Calculated properties

r²SCAN+U predicts that Li$_{5}$Ni$_{3}$Ti$_{2}$O$_{10}$ (space group P-1) has an average net Bader charge per Li atom of 0.90 e, an average net Bader charge per Ni atom of 1.34 e, an average net Bader charge per Ti atom of 2.34 e and an average net Bader charge per O atom of -1.32 e.
DFT (r2SCAN) predicts that CdThMo3O12 (space group P63/m) has a band-gap shift per unit pressure of 18.9 meV/GPa, a calculated volume deformation potential of the band gap a$_{V}$ of -0.65 eV and a bulk modulus B of 34.2 GPa.
r²SCAN+rVV10 predicts that Sr$_{6}$In$_{2}$NF (space group Fm-3m) has an E$_{form}$ of -1.1 eV atom⁻¹.
DFT (r2SCAN) predicts that ZrGa$_{6}$Al (space group Cmmm) has a Zr 4d electron count per atom (filled states) of 3.3, an occupied Zr 4d band centre relative to E$_{F}$ of -2.31 eV, a Ga 4s electron count per atom (filled states) of 1.1, an occupied Ga 4s band centre relative to E$_{F}$ of -5.98 eV, a Ga 4p electron count per atom (filled states) of 1.9 and an occupied Ga 4p band centre relative to E$_{F}$ of -4.02 eV.
r²SCAN+rVV10 predicts that EuIBr (space group Pnma) has a width of the fully spin-polarized energy window below the VBM of 2.43 eV and an opposite-spin CBM relative to the overall CBM of 0.44 eV.
DFT (r2SCAN) predicts that the (0 0 1) surface plane of WSiO$_{5}$ (space group C2/c) (terminated by half a layer of SiO, with O beneath) has a γ$_{surf}$ of 1.2 J m⁻².
r²SCAN+U predicts that Sr2NiRuO6 (space group I4/m) has a saturation magnetization of 0.39 T and a P(E$_{F}$) of 100 %.
DFT (r2SCAN) predicts that ScIrB$_{2}$ (space group Pnma) (NSP calculation) has a density ρ of 9.52 g/cm³, an energy of cohesion of 6.59 eV atom⁻¹ and a density of states at the Fermi level of 0.126 per eV per atom.